Computed values

Fe5Pt3 (space group Cmmm) was studied in r2SCAN, where its maximum on-site magnetic moment equals 3.22 Bohr magnetons, its magnetization equals 1.77 T, its magnitude of the spin polarisation of the Fermi-level density of states equals 54 % and its energy gain of the FM state over the most stable alternative spin configuration equals 91 meV per magnetic atom.
Within r2SCAN+U, CrTaO$_{4}$ (space group Cmmm) is found to have a maximum on-site magnetic moment of 2.45 Bohr magnetons, a magnetization of 0.00 T and an energy gain of the FM state over the most stable alternative spin configuration of -5.7 meV per magnetic atom.
Bi$_{3}$RhZrIr$_{3}$O$_{14}$ (space group C2/m) was studied in r2SCAN (remark: the magnetic order is undecided), where its maximum on-site magnetic moment equals 0.07 Bohr magnetons, its magnetization equals 0.02 T, its magnitude of the spin polarisation of the Fermi-level density of states equals 9 % and its energy gain of the FM state over the most stable alternative spin configuration equals 1 meV per magnetic atom.
Li$_{2}$VF$_{5}$ (space group C2/c) was studied in r2SCAN+U, where its maximum on-site magnetic moment equals 1.52 Bohr magnetons, its magnetization equals 0.00 T and its energy gain of the FM state over the most stable alternative spin configuration equals -1 meV per magnetic atom.
Within r2SCAN, Mn3Pd5Sn2 (space group R-3m) is found to have a maximum on-site magnetic moment of 4.25 Bohr magnetons, a magnetization of 0.63 T, a magnitude of the spin polarisation of the Fermi-level density of states of 7 % and an energy gain of the FM state over the most stable alternative spin configuration of -13 meV per magnetic atom.
Mn$_{2}$GeO$_{4}$ (space group I$\bar{4}$) was studied in r2SCAN+U, where its maximum on-site magnetic moment equals 4.06 Bohr magnetons, its magnetization equals 0.00 T and its energy gain of the FM state over the most stable alternative spin configuration equals -80.2 meV per magnetic atom.
Cs$_{3}$PrN$_{2}$ (space group P$\bar{1}$) was studied in r2SCAN (remark: 4f moments left out), where its maximum on-site magnetic moment equals 0.13 Bohr magnetons, its magnetization equals 0.00 T and its magnitude of the spin polarisation of the Fermi-level density of states equals 0.00 %.
Mn(NO$_{3}$)$_{2}$ (space group Pa$\bar{3}$) was studied in r2SCAN+rVV10, where its maximum on-site magnetic moment equals 4.27 Bohr magnetons, its magnetization equals 0.00 T and its energy gain of the FM state over the most stable alternative spin configuration equals -2 meV per magnetic atom.
BaPt$_{2}$O$_{5}$ (space group C2/m) was studied in r2SCAN (remark: the magnetic order is undecided), where its maximum on-site magnetic moment equals 0.19 Bohr magnetons, its magnetization equals 0.03 T, its magnitude of the spin polarisation of the Fermi-level density of states equals 40 % and its energy gain of the FM state over the most stable alternative spin configuration equals 1 meV per magnetic atom.
Within r2SCAN, LiTlCd$_{2}$FeS$_{4}$ (space group P3m1) is found to have a maximum on-site magnetic moment of 3.29 Bohr magnetons, a magnetization of 0.00 T and an energy gain of the FM state over the most stable alternative spin configuration of -75.5 meV per magnetic atom.
In experiments on YNiO3 (P21/c), the ordered moment is 0.7 μB (monoclinic perovskite, for Ni, Ni4+ site of charge-disproportionated structure). Within r2SCAN+U, monoclinic YNiO$_{3}$ is found to have a maximum on-site magnetic moment of 1.48 Bohr magnetons, a magnetization of 0.22 T and an energy gain of the FM state over the most stable alternative spin configuration of 29 meV per magnetic atom.
FeRu$_{5}$B$_{12}$ (space group P$\bar{6}$2m) was studied in PBEsol (remark: the magnetic order is undecided), where its maximum on-site magnetic moment equals 0.24 Bohr magnetons, its magnetization equals 0.02 T, its magnitude of the spin polarisation of the Fermi-level density of states equals 8 % and its energy gain of the FM state over the most stable alternative spin configuration equals 0.0 meV per magnetic atom.
Within r2SCAN, BaPdO3 (space group Pm-3m) (remark: the magnetic order is undecided) is found to have a maximum on-site magnetic moment of 0.23 Bohr magnetons, a magnetization of 0.10 T, a magnitude of the spin polarisation of the Fermi-level density of states of 43 % and an energy gain of the FM state over the most stable alternative spin configuration of 4 meV per magnetic atom.
Ca4NiIr3O14 (space group R-3m) was studied in r2SCAN, where its maximum on-site magnetic moment equals 0.64 Bohr magnetons, its magnetization equals 0.22 T and its magnitude of the spin polarisation of the Fermi-level density of states equals 14 %.
Within r2SCAN, Sr$_{6}$(O$_{2}$)$_{7}$ (space group P$\bar{1}$) (remark: the magnetic order is undecided) is found to have a maximum on-site magnetic moment of 0.33 Bohr magnetons, a magnetization of 0.00 T and an energy gain of the FM state over the most stable alternative spin configuration of -1 meV per magnetic atom.
Within r2SCAN, CoVWN4 (space group P2/m) is found to have a maximum on-site magnetic moment of 2.31 Bohr magnetons, a magnetization of 0.00 T, a magnitude of the spin polarisation of the Fermi-level density of states of 0.00 % and an energy gain of the FM state over the most stable alternative spin configuration of -43.3 meV per magnetic atom.